Computed values

Task: estimate the r2SCAN+rVV10 result for CuGa3P2S2 (space group P-4m2).
Answer: unit-cell volume (8 atoms) 153.9 Å³

Q: What does DFT-LDA give for tetragonal Al2NiCo (space group P4/mmm)?
A: The unit-cell volume (Z = 1) is 44.58 Å³ and the volume per atom is 11.15 Å³.